Computed values

Sr2Ge (space group Fm-3m)
functional: WC
conventional cell volume: 436.8 Å³
number of formula units Z: 4

CsRb3InHf2ZrSbO12 (space group P3m1)
functional: DFT (PBEsol)
unit cell volume (Z = 1): 302.4 Å³

Zr2TiNi2Pd2As4 (space group Pm)
functional: r2SCAN meta-GGA
unit cell volume: 184.0 Å³
number of atoms in the cell: 11

Fe3Al3Si2 (space group P1)
functional: r2SCAN meta-GGA
volume of the conventional unit cell: 196.8 Å³
number of atoms in the cell: 16

Hf3TiCN3 (space group Pm-3m)
functional: SOGGA
volume of the conventional unit cell (8 atoms): 88.69 Å³
volume per atom: 11.09 Å³

Rb3Pd4F12 (space group R-3m)
functional: r2SCAN meta-GGA
cell volume V (hexagonal axes): 1822 Å³
number of formula units Z: 6

Al3GaP3As (space group Cm)
functional: DFT (PBEsol)
cell volume V (16 atoms): 335.2 Å³

RbCuScN2 (space group P-4m2)
functional: DFT (PBE)
cell volume V (5 atoms): 95.92 Å³

LuScPd4Ag4 (space group Amm2)
functional: DFT (PBEsol)
cell volume (20 atoms): 329.0 Å³

BaZn2P2 (space group Fmmm)
functional: DFT (PBEsol)
unit cell volume: 393.6 Å³
number of atoms in the cell: 20
volume per atom: 19.68 Å³

K2CoPdF6 (space group P4/mmm)
functional: WC
unit cell volume (Z = 1): 143.1 Å³

V2AuS4 (space group Imm2)
functional: DFT (PBEsol)
volume of the conventional unit cell: 254.9 Å³
number of formula units Z: 2

Ba7PdW8O32 (space group P1)
functional: B3LYP
conventional cell volume (48 atoms): 840.0 Å³
volume per atom: 17.50 Å³

Ge2Sc2S2Te3 (space group R3m)
functional: rVV10
conventional cell volume (hexagonal axes): 715.6 Å³
number of atoms in the cell: 27
volume per atom: 26.50 Å³

Ba2SiO4 (space group Fddd)
functional: r2SCAN meta-GGA
unit-cell volume: 978.7 Å³
number of atoms in the cell: 56

Si4GeSn3 (space group P2)
functional: DFT (PBEsol)
unit-cell volume: 202.4 Å³
number of formula units Z: 1

TaNbN2 (space group P-6)
functional: DFT (PBE)
unit-cell volume: 138.5 Å³
number of formula units Z: 3

shandite-type Ni3Sn2S2 (space group R-3m)
functional: vdW-DF2
unit-cell volume (hexagonal axes, 21 atoms): 417.5 Å³

Y3Ru8B6 (space group Fmmm)
functional: r2SCAN meta-GGA
unit cell volume (Z = 4): 909.8 Å³

Ca2Sr6NiPd (space group Amm2)
functional: DFT (PBEsol)
cell volume V: 809.1 Å³
number of atoms in the cell: 20

sillenite-type Bi12SiO20
functional: r2SCAN meta-GGA
unit cell volume (Z = 2): 1046 Å³

Mn3Al (space group Fm-3m)
functional: DFT (PBE)
remark: not the ground state
conventional cell volume: 187.2 Å³
number of formula units Z: 4

Ge5SSe2Te2 (space group Cm)
functional: r2SCAN meta-GGA
cell volume V: 501.6 Å³
number of formula units Z: 2

TaNbW6 (space group Cmmm)
functional: r2SCAN meta-GGA
unit cell volume: 261.1 Å³
number of atoms in the cell: 16

Ca5Bi2Mg2TeI6 (space group P3m1)
functional: HSE06 hybrid DFT
volume of the conventional unit cell (16 atoms): 634.6 Å³

V2CAs2 (space group R-3m)
functional: r2SCAN+D3(BJ)
cell volume V (hexagonal axes, 15 atoms): 218.6 Å³
volume per atom: 14.57 Å³

K2ZnF4 (space group I4/mmm)
functional: r2SCAN0
conventional cell volume: 210.4 Å³
number of formula units Z: 2

ScIn2S4 (space group Imma)
functional: DFT (PBEsol)
conventional cell volume (28 atoms): 639.7 Å³
volume per atom: 22.85 Å³

Si2SeS3 (space group C2)
functional: DFT (PBEsol)
unit-cell volume: 271.6 Å³
number of formula units Z: 2

WC-type MoN
functional: DFT (PBE)
volume of the unit cell: 20.39 Å³
number of formula units Z: 1

CsErZnSe3 (space group Cmcm)
functional: vdW-DF2
unit-cell volume: 780.7 Å³
number of atoms in the cell: 24
volume per atom: 32.53 Å³

Ga2AlN2Sb (space group P3m1)
functional: DFT (PBEsol)
unit cell volume: 94.10 Å³
number of atoms in the cell: 6
volume per atom: 15.68 Å³